Simulation summary

Formula	Space group	Case	Functional	Remark	Result	expt.
ordered InP0.25As0.25Sb0.5	Cm	-	MACE-MPA-0 (machine-learned potential)	-	Θ_D (elastic) 196.2 K	-
Cd2Hg2SeS2Te	Pm	+2% uniaxial strain along [010]	SevenNet-l3i5 (machine-learned potential)	-	lowest optical-branch frequency at the BZ center (negative for an imaginary mode) 18.63 1/cm	-
Y2Rh12Sb7	P-3	-	r²SCAN	-	plasma frequency ω_p 2.14 eV; Fermi-surface rms average of v_F 2.08 ×10⁵ m/s; electrical resistivity times electron MFP 25.8 ×10⁻¹⁶ Ω m²; plasma frequency along the direction where it is lowest 1.87 eV; maximum plasma energy ħω_p 2.59 eV; best-axis ρλ 18.8 ×10⁻¹⁶ Ω m²	-
PtSn4	Ccce	at T = 300 K	r²SCAN	metallic, and in good metals electrons carry most of the heat; the lattice part leaves out scattering by electrons, so may be too high	a-axis lattice thermal conductivity 3.4 W/(m·K); lattice thermal conductivity along the b axis 1.8 W/(m·K); LTC along the c-axis 2.9 W/(m·K)	-
SmAcBe2O5	C2	-	r²SCAN	-	ΔH_f -3.32 eV atom⁻¹	-
LiSrCoF6	P21/c	-	r²SCAN+U	-	electron density-of-states effective mass 38 mₑ; effective density of states for electrons at T = 300 K 5.9e+21 cm^-3; energy offset of the next same-spin conduction band 0.00 eV; density-of-states mass m_d* for holes 22 mₑ; valence band effective density of states N_v at 300 K 2.7e+21 cm^-3; energy offset ΔE to the next same-spin valence band 0.00 eV	-
amorphous As17Se58Te13S12	-	-	r²SCAN+rVV10	a learned potential made the glass	harmonic vibrational heat capacity per unit mass at 100 K 0.225 J/(g K); harmonic vibrational heat capacity per unit mass at 150 K 0.263 J/(g K); harmonic vibrational heat capacity per unit mass at 200 K 0.283 J/(g K); harmonic vibrational heat capacity per unit mass at 250 K 0.293 J/(g K); harmonic vibrational heat capacity per unit mass at 300 K 0.300 J/(g K); harmonic vibrational heat capacity per unit mass at 400 K 0.306 J/(g K)	-
CaDy3Ni6P6O2	P4mm	-	r²SCAN	-	shear modulus G 63 GPa; tensile modulus 162 GPa	-
Sn3Mg3Se5Te	P3m1	-	PBEsol	-	cell volume per atom 32.0 Å³/atom	-
Ti2CuAl8	P4/mmm	-	vdW-DF3-opt2	-	density of electronic states g(E) within roughly 0.4 eV on either side of the Fermi level 0.501 states/eV per atom	-
Co7Ir	Fm-3m	-	PBEsol	-	ω_p for majority-spin electrons 3.8 eV; majority-spin DOS at E_F 0.38 per eV per atom; λ_ep for majority-spin carriers 0.25; spin-resolved λ_tr for the majority channel 0.26; minority-spin plasma energy 4.6 eV; density of states at the Fermi energy in the minority spin channel 1.03 per eV per atom	-
Ga2TeS2	Cc	-	r²SCAN+rVV10	-	energy offset between the first and second valence bands 0.00 eV	-
SnS2	P-3c1	-	HSE06	-	computed minimum vertical gap between the valence and conduction bands 2.42 eV; computed electronic band gap E_g with SOC included 2.36 eV	SnS2 (CdI2 type, P-3m1): smallest direct gap = 2.88 eV (single crystal, forbidden direct transitions, optical absorption); SnS2 (berndtite, P-3m1): band gap = 2.1 eV
Li2CuVS4	Pma2	-	r²SCAN	-	bulk modulus B 18 GPa	-
SrCaCd2F8	I-4m2	-	r²SCAN	-	cell volume per atom 13.9 Å³/atom	-
Ba4PtAu	C2/m	-	PBEsol	-	lowest optical-branch frequency at the BZ center (negative for an imaginary mode) 32.52 1/cm	-
TbCuB5O10	Ibam	at T = 300 K	r²SCAN	-	grain-interior phonon thermal conductivity parallel to a at 100 nm grain size 2.1 W/(m·K); single-grain lattice thermal conductivity κ_l (b axis, 100 nm grain) 3.8 W/(m·K); c-axis lattice thermal conductivity of a single 100 nm grain 6.5 W/(m·K)	-
LaZn4	Cmcm	+3.6% shear strain between [001] and [100]	vdW-DF	-	density of electronic states g(E) within roughly 0.2 eV on either side of the Fermi level 0.631 states/eV per atom	-
Na2TlBiI6	R3	-	r²SCAN+rVV10	-	computed bandgap 2.41 eV	-
MnP-type PdSi	Pnma	-1% biaxial strain in the (001) plane	TM	-	computed bandgap 0.00 eV	unstrained PdSi (B31, Pnma): band gap = 0 eV (a metal, no gap)
ordered Ta1.5Nb1.5B2	Amm2	-	r²SCAN	-	shear modulus G 188 GPa; tensile modulus 455 GPa; Poisson ratio (ν) 0.21; density 11.4 g cm⁻³; bulk modulus under hydrostatic loading 259 GPa; A_U 0.05	-
MoPt6Al	P4/mmm	-	r²SCAN	-	optical reflectivity R at 450 nm 63 %; optical reflectivity R at 550 nm 63 %; optical reflectivity R at 633 nm 61 %; optical reflectivity R at 650 nm 61 %	-
MoPd3Si5	P3m1	at the lattice parameters of MoNi3Si5	AM05	-	computed bandgap 0.00 eV	-
Sr2GaSiP	P21/m	O replacing P	r²SCAN+rVV10 with HSE06 band edges	further charges may be stable	(+1/0) donor level above the valence band 0.43 eV; donor ionization energy (+1/0) 0.01 eV	-
Sc6NiIn2	P-62m	-	r²SCAN	-	imaginary part of the interband dielectric function at 0.5 eV 30; imaginary part of the interband dielectric function at 0.75 eV 24; imaginary part of the interband dielectric function at 1 eV 27; imaginary part of the interband dielectric function at 1.25 eV 23; imaginary part of the interband dielectric function at 1.5 eV 18; imaginary part of the interband dielectric function at 2 eV 13	-
C2H8NO2P	P21/c	-	r²SCAN+rVV10	-	energy offset between the first and second valence bands 0.01 eV	-
AmHf(BO3)2	R-3c	-	r²SCAN	-	spin splitting between the valence band edges 4.51 eV; width of the fully spin-polarized energy window above the CBM 0.22 eV	-
ordered IrIn0.5Ga0.5	P4/mmm	-	r²SCAN	-	free-carrier plasma energy without interband screening 6.33 eV; smallest principal value of unscreened ħω_p 5.90 eV; position of the lowest plasmon resonance 18.28 eV; absorptance averaged over the solar spectrum in the opaque limit 43 %; luminous transmittance of a 10 nm thick film 35 %; spectral width of the indefinite-permittivity range 0.00 eV	-
C6H12CoN8O8	P-1	-	r²SCAN+rVV10	-	Pugh ratio (K/G) 2.54; longitudinal speed of sound 4.20 km s⁻¹; v_t 2.13 km s⁻¹; Debye sound velocity v_D 2.39 km s⁻¹; Debye temp. 332 K; minimum lattice thermal conductivity κ_min 1.0 W/(m·K)	-
Ni4ZnGa3	P4/mmm	-	r²SCAN	-	shear modulus G 48.0 GPa; tensile modulus 132 GPa; Poisson ratio (ν) 0.37; density 8.93 g cm⁻³; bulk modulus under hydrostatic loading 175 GPa; A_U 7.7	-
Ba2PdZn3Ga4	P-4m2	-	r²SCAN	-	number of electrons in occupied 4s states per Ga atom 1.5; occupied Ga 4s band centre relative to E_F -6.00 eV; number of electrons in occupied 4p states per Ga atom 2.8; occupied Ga 4p band centre relative to E_F -2.31 eV	-
LaIrCo2	C2/m	-	r²SCAN	-	density of electronic states g(E) within roughly 0.2 eV on either side of the Fermi level 0.774 states/eV per atom; mean Fermi speed 3.356 10⁵ m/s; spin polarisation near the Fermi level -19.35 %; largest local spin magnetic moment μ_spin 1.682 μB	-